Simulation summary

DFT-r2SCAN run on cubic double perovskite Ba2ZnReO6 finished: total magnetic moment per formula unit = 1.0 μB
PBE0 run on CsHfF5 (Amm2) finished: total magnetic moment per formula unit = 0.00 μB
DFT-r2SCAN run on MgTa2Pd9 (I4/mmm) finished: total magnetic moment per formula unit = 0.00 μB
DFT-r2SCAN run on CsTaF6 (Pa-3) finished: total magnetic moment per formula unit = 0.00 μB
DFT-r2SCAN run on MnAl3Ge (Pmm2) finished: total magnetic moment per formula unit = 0.03 μB
r2SCAN+rVV10 run on K(HF)2(BF4) (C2/c) finished: total magnetic moment per formula unit = 0.00 μB
DFT-r2SCAN run on SrGa4 (I4/mmm) finished: total magnetic moment per formula unit = 0.00 μB
DFT-r2SCAN run on FeCo2Ga4 (I4/mmm) (remark: doubtful) finished: total magnetic moment per formula unit = 0.21 μB
DFT-r2SCAN run on Ta3Co5B2 (P4/mbm) finished: total magnetic moment per formula unit = 0.00 μB
DFT-HSE06 run on dialuminium titanium pentaoxide (P-1) finished: total magnetic moment per formula unit = 0.00 μB
r2SCAN+rVV10 run on Na2GeB3 (R-3m) finished: total magnetic moment per formula unit = 0.00 μB
r2SCAN+rVV10 run on NaYTe2 (R-3m) finished: total magnetic moment per formula unit = 0.00 μB
r2SCAN+rVV10 run on AgV2S4 (P3m1) finished: total magnetic moment per formula unit = 0.00 μB
DFT-r2SCAN run on Ti3ON (C2/m) finished: total magnetic moment per formula unit = 0.00 μB
DFT-r2SCAN run on Hg16Cd15ReO16Se16 (P1) (remark: the magnetic order is undecided) finished: total magnetic moment per formula unit = 2.94 μB
PBE+U run on AgNiZr2F11 (C2/m) (remark: another spin order may be lower) finished: total magnetic moment per formula unit = 2.00 μB
r2SCAN+rVV10 run on Ba2MoO4 (I4/mmm) finished: total magnetic moment per formula unit = 0.00 μB
r2SCANh run on rock-salt manganous oxide finished: total magnetic moment per formula unit = 0.00 μB
r2SCAN+rVV10 run on Zr2S5 (P2_1/m) finished: total magnetic moment per formula unit = 0.00 μB
DFT-r2SCAN run on NiFe (Pm-3m) finished: total magnetic moment per formula unit = 3.77 μB
r2SCAN+U run on Ti2Ge2O5 (P2221) finished: total magnetic moment per formula unit = 0.00 μB
DFT-r2SCAN run on TaReO6 (R3) finished: total magnetic moment per formula unit = 0.00 μB
BEEF-vdW run on Gd2Si2O7 (P21/c) (remark: the magnetic order is undecided) finished: total magnetic moment per formula unit = 0.00 μB
r2SCAN+rVV10 run on RbGd2AlTa2O10 (P21/c) finished: total magnetic moment per formula unit = 0.00 μB
DFT-r2SCAN run on ScOsP (R3) finished: total magnetic moment per formula unit = 0.00 μB
DFT-PBEsol run on palladium ditelluride (Pa-3) finished: total magnetic moment per formula unit = 0.00 μB
DFT-r2SCAN run on IrS2 (P-3m1) finished: total magnetic moment per formula unit = 0.00 μB
DFT-r2SCAN run on Cd2Rh2O7 (Fd-3m) finished: total magnetic moment per formula unit = 3.47 μB
r2SCAN+rVV10 run on FrTh2As3 (P6_3/mmc) finished: total magnetic moment per formula unit = 0.00 μB
r2SCAN+rVV10 run on BaTi2Se5 (P-3m1) finished: total magnetic moment per formula unit = 0.00 μB
DFT-r2SCAN run on Ni2CdB (C2/m) finished: total magnetic moment per formula unit = 0.00 μB
r2SCANh run on RhTa7Nb7ReO40 (Cm) finished: total magnetic moment per formula unit = 0.00 μB